Calculated properties

r2SCAN+rVV10 predicts that C16H12N2O2 in No. 2 has a formation energy per atom of -0.10 eV/atom. r²SCAN predicts that Mg1 N4 W1 Zn2 in No. 121 has an electronic part of the relative permittivity (εel) of 5.86, an ε_ion of 5.50, a n of 2.42, a Δn of 0.160, a normal-incidence reflectance below the band gap of 0.173 and an electronic polarisability of 14.6 Å³ per formula unit. PBEsol predicts that La2PdCuAl4 in Amm2 has a lowest ω_opt(Γ) (< 0 if imaginary) of 84.91 cm-1, a λ of 0.316 and a mean free path le of conduction electrons at 300 K of 6.226 nm. r²SCAN gives Ba2 Pt4 Sn3 Y1 in No. 115 a L* value of 72, an a* value of 9, a colour coordinate b* of 6 and a chroma C* of 11. PBEsol gives γ-CsPbI3 in No. 62 (-2.4% uniaxial strain along [100]) a lowest ω_opt(Γ) (< 0 if imaginary) of 16.98 cm-1. r2SCAN+rVV10 predicts that glassy Ge16As20Te35Se29 (at.%) (remark: a learned potential made the glass) has a gravimetric density of 4.914 g/cm3, a Young's modulus (Y) of 19.185 GPa, a mean coordination number (MCN) of 2.540, an average bond distance of 2.538 Å and an E_form of -0.011 eV/atom. r2SCAN with HSE06 band edges predicts that O_N in Ca2 F1 N1 in No. 227 (remark: further charges may be stable) has a zero-phonon line (ZPL) for hole capture at q = -1 of 2.23 eV, a relaxation energy for hole capture in charge state -1 of 0.80 eV, a mean phonon energy of the q → q + 1 hole-capture transition with q = -1 of 33 meV, a classical nonradiative hole-trapping barrier (defect charge -1 before capture) of 0.65 eV, a peak photon energy emitted if hole capture by the -1 charge state is radiative of 1.44 eV and a luminescence band width at 300 K for capture of a hole by the defect with charge -1 of 0.51 eV. HSE06 gives Er2Mn2O7 pyrochlore(211) surface (a half layer of ErMn termination above 2 O, from the bulk band edges) (remark: 4f levels left out) a VBM depth below vacuum of 6.78 eV. HSE06 predicts that As4 Be2 Si1 Sn1 in No. 82 has an average volume per atom of 20.4 Å^3/atom. r²SCAN predicts that Cs1 O12 P3 Zr2 in No. 167 (at 600 K) has a phonon frequency at which cumulative κ_lat reaches 50% of the total of 80 cm-1 and a phonon frequency at which cumulative κ_lat reaches 90% of the total of 310 cm-1. r2SCAN+U gives spinel CoFe2O4 a Bader volume averaged over Co sites of 11.2 Å^3, a Bader volume averaged over Fe sites of 7.5 Å^3 and a Bader volume averaged over O sites of 12.3 Å^3. HSE06 predicts that Cs1 Gd1 S4 in No. 125 has a maximum local magnetic moment of 7.01 Bohr magnetons, a μ0M of 0.00 T and a min(E_non-FM) − EFM of -2 meV per magnetic atom. r2SCAN with HSE06 band edges gives Al_Hf in zircon-type HfSiO4 a photoluminescence linewidth at 300 K for recombination of a conduction-band electron with the defect in charge state 0 of 0.74 eV. r2SCAN+rVV10 shifted to the HSE06 gap gives As1 Bi1 Sn1 Sr2 in No. 11 a calculated absorption edge offset above Eg of 0.51 eV, a threshold energy for direct absorption of 10 per micrometer of 1.74 eV, an absorption coefficient at 589 nm from direct transitions of 29 per μm and a theoretical maximum power conversion efficiency of a 0.5 μm thick solar cell from direct absorption of 7.6 %. HSE06+D3(BJ) gives a two-dimensional crystal of Nb2 Te1 in No. 129 (1 layer) a calculated Eg of 0.00 eV. r²SCAN gives Ba1 O3 Sn2 in No. 15 a Pugh's ratio B/G of 2.37, a longitudinal wave speed cL of 3.49 km s⁻¹, a transverse sound velocity of 1.81 km s⁻¹, a mean acoustic wave velocity of 2.03 km s⁻¹, a Debye temperature θD of 219 K and a minimum lattice thermal conductivity κ_min of 0.52 W/m-K.